With r2SCAN+SOC, we obtain for Cu3As (space group Pm-3m) a volume of the conventional unit cell of 92.94 Å³, a number of atoms in the cell of 4 and a volume per atom of 23.23 Å³.
With DFT (r2SCAN), we obtain for NaMgAlB₂₆C₆N₂₀ (space group No. 149) a volume of the conventional unit cell of 516.5 Å³, a number of atoms in the cell of 55 and a volume per atom of 9.390 Å³.
Calculations on Ta₂NbRu₃ (space group No. 123) with PET-OMAD-S (machine-learned potential) yield a volume of the conventional unit cell (6 atoms) of 93.37 Å³ and a volume per atom of 15.56 Å³.
Calculations on CoCu5 (space group C2/m) with DFT-PBEsol yield a volume of the conventional unit cell (12 atoms) of 134.2 Å³ and a volume per atom of 11.18 Å³.
With DFT (r2SCAN), we obtain for Sr2Bi2ZnTi3O12 (space group P42cm) a volume of the conventional unit cell (40 atoms) of 532.4 Å³.
With r2SCAN+rVV10, we obtain for hcp Sc (space group P63/mmc) a volume of the conventional unit cell of 49.49 Å³ and a number of atoms in the cell of 2.
Calculations on Ga₂₄IrB₇N₃₂ (space group No. 1) with hybrid DFT (HSE06) yield a volume of the conventional unit cell (64 atoms) of 669.4 Å³ and a volume per atom of 10.46 Å³.
Calculations on bismuth sulphide (space group No. 186) with r2SCAN+rVV10 yield a volume of the conventional unit cell (10 atoms) of 262.1 Å³.
With rev-vdW-DF2, we obtain for Si₄C₃Ge (space group No. 156) a volume of the conventional unit cell of 107.2 Å³ and a number of atoms in the cell of 8.
Calculations on SrRuZnP (space group No. 129) with DFT-PBEsol yield a volume of the conventional unit cell (8 atoms) of 171.5 Å³.
With DFT (r2SCAN), we obtain for SrPa₂O₆ (space group No. 71) a volume of the conventional unit cell (Z = 2) of 244.3 Å³.
With DFT (r2SCAN), we obtain for LaPd₄Ga₈ (space group No. 139) a volume of the conventional unit cell (26 atoms) of 435.2 Å³.